- NiPd3Zn12 (P4/mmm): r2SCAN zz component of the Ni electric-field-gradient tensor in its principal axis system 0.27 ×10²¹ V/m², EFG asymmetry parameter η at the Ni site 0.00, magnitude of e²qQ/h at the Ni site 1.04 MHz, highest zero-field quadrupole resonance frequency of the Ni nuclei 0.520 MHz
- Sc2MgAu2 (P4/mbm): r2SCAN zz component of the Sc electric-field-gradient tensor in its principal axis system 2.66 ×10²¹ V/m², EFG asymmetry parameter η at the Sc site 0.15, magnitude of e²qQ/h at the Sc site 14.2 MHz, highest zero-field quadrupole resonance frequency of the Sc nuclei 3.03 MHz, zz component of the Mg electric-field-gradient tensor in its principal axis system 1.97 ×10²¹ V/m², EFG asymmetry parameter η at the Mg site 0.00
- Hf2Co2Pt2ZnAl (P-4m2, tetragonal): r2SCAN zz component of the Co electric-field-gradient tensor in its principal axis system -0.26 ×10²¹ V/m², EFG asymmetry parameter η at the Co site 0.69, magnitude of e²qQ/h at the Co site 2.61 MHz, highest zero-field quadrupole resonance frequency of the Co nuclei 0.531 MHz, zz component of the Zn electric-field-gradient tensor in its principal axis system 0.10 ×10²¹ V/m², EFG asymmetry parameter η at the Zn site 0.57
- GaBi (Cmcm, orthorhombic): r2SCAN+rVV10 zz component of the Ga electric-field-gradient tensor in its principal axis system -3.17 ×10²¹ V/m², EFG asymmetry parameter η at the Ga site 0.02, magnitude of e²qQ/h at the Ga site 13.1 MHz, highest zero-field quadrupole resonance frequency of the Ga nuclei 6.56 MHz, zz component of the Bi electric-field-gradient tensor in its principal axis system -2.26 ×10²¹ V/m², EFG asymmetry parameter η at the Bi site 0.63
- In2Ga7Sn (Cmmm, orthorhombic): r2SCAN zz component of the In electric-field-gradient tensor in its principal axis system -6.12 ×10²¹ V/m², EFG asymmetry parameter η at the In site 0.29, magnitude of e²qQ/h at the In site 114 MHz, highest zero-field quadrupole resonance frequency of the In nuclei 18.9 MHz, zz component of the Sn electric-field-gradient tensor in its principal axis system 7.03 ×10²¹ V/m², EFG asymmetry parameter η at the Sn site 0.39
- HfTaN (P3m1, trigonal): r2SCAN zz component of the Hf electric-field-gradient tensor in its principal axis system -4.29 ×10²¹ V/m², EFG asymmetry parameter η at the Hf site 0.00, magnitude of e²qQ/h at the Hf site 350 MHz, highest zero-field quadrupole resonance frequency of the Hf nuclei 74.9 MHz, zz component of the Ta electric-field-gradient tensor in its principal axis system -9.81 ×10²¹ V/m², EFG asymmetry parameter η at the Ta site 0.00
- Na2Pb(BO3)2 (R-3, rhombohedral): r2SCAN zz component of the B electric-field-gradient tensor in its principal axis system 2.75 ×10²¹ V/m², EFG asymmetry parameter η at the B site 0.00, magnitude of e²qQ/h at the B site 2.70 MHz, highest zero-field quadrupole resonance frequency of the B nuclei 1.35 MHz, zz component of the O electric-field-gradient tensor in its principal axis system -8.23 ×10²¹ V/m², EFG asymmetry parameter η at the O site 0.98
- Cs3La3HfS8 (R-3m): r2SCAN+rVV10 zz component of the Cs electric-field-gradient tensor in its principal axis system -14.6 ×10²¹ V/m², EFG asymmetry parameter η at the Cs site 0.19, magnitude of e²qQ/h at the Cs site 1.21 MHz, highest zero-field quadrupole resonance frequency of the Cs nuclei 0.259 MHz, zz component of the La electric-field-gradient tensor in its principal axis system 9.86 ×10²¹ V/m², EFG asymmetry parameter η at the La site 0.12
- Sr2MgPt2In3 (Cm, monoclinic): r2SCAN zz component of the Mg electric-field-gradient tensor in its principal axis system 1.80 ×10²¹ V/m², EFG asymmetry parameter η at the Mg site 0.26, magnitude of e²qQ/h at the Mg site 8.67 MHz, highest zero-field quadrupole resonance frequency of the Mg nuclei 2.57 MHz
- Ba2CaAu4Sn3 (P-4m2): r2SCAN zz component of the Ba electric-field-gradient tensor in its principal axis system 4.22 ×10²¹ V/m², EFG asymmetry parameter η at the Ba site 0.56, magnitude of e²qQ/h at the Ba site 24.1 MHz, highest zero-field quadrupole resonance frequency of the Ba nuclei 12.6 MHz, zz component of the Ca electric-field-gradient tensor in its principal axis system 3.66 ×10²¹ V/m², EFG asymmetry parameter η at the Ca site 0.00
- Mg12IrIn6 (R-3, rhombohedral): r2SCAN zz component of the In electric-field-gradient tensor in its principal axis system 6.22 ×10²¹ V/m², EFG asymmetry parameter η at the In site 0.56, magnitude of e²qQ/h at the In site 116 MHz, highest zero-field quadrupole resonance frequency of the In nuclei 18.8 MHz
- laurionite-type Ba(OH)Cl: r2SCAN zz component of the Cl electric-field-gradient tensor in its principal axis system -1.38 ×10²¹ V/m², EFG asymmetry parameter η at the Cl site 0.43, magnitude of e²qQ/h at the Cl site 2.73 MHz, highest zero-field quadrupole resonance frequency of the Cl nuclei 1.41 MHz
- C4H7NO2S (P212121, orthorhombic): r2SCAN+rVV10 zz component of the N electric-field-gradient tensor in its principal axis system 3.56 ×10²¹ V/m², EFG asymmetry parameter η at the N site 0.98, magnitude of e²qQ/h at the N site 1.76 MHz, highest zero-field quadrupole resonance frequency of the N nuclei 1.75 MHz, zz component of the S electric-field-gradient tensor in its principal axis system -26.9 ×10²¹ V/m², EFG asymmetry parameter η at the S site 0.59
- Li2NiP4O12 (Cc, monoclinic): r2SCAN+U zz component of the Ni electric-field-gradient tensor in its principal axis system 1.70 ×10²¹ V/m², EFG asymmetry parameter η at the Ni site 0.05, magnitude of e²qQ/h at the Ni site 6.66 MHz, highest zero-field quadrupole resonance frequency of the Ni nuclei 3.33 MHz
- Ag2VF8 (C2/m, monoclinic): r2SCAN+rVV10 zz component of the Ag electric-field-gradient tensor in its principal axis system 6.97 ×10²¹ V/m², EFG asymmetry parameter η at the Ag site 0.84, zz component of the V electric-field-gradient tensor in its principal axis system -1.01 ×10²¹ V/m², EFG asymmetry parameter η at the V site 0.22, magnitude of e²qQ/h at the V site 1.28 MHz, highest zero-field quadrupole resonance frequency of the V nuclei 0.272 MHz
- LaPd6In6 (Immm, orthorhombic): r2SCAN zz component of the La electric-field-gradient tensor in its principal axis system -7.18 ×10²¹ V/m², EFG asymmetry parameter η at the La site 0.29, magnitude of e²qQ/h at the La site 35.8 MHz, highest zero-field quadrupole resonance frequency of the La nuclei 7.60 MHz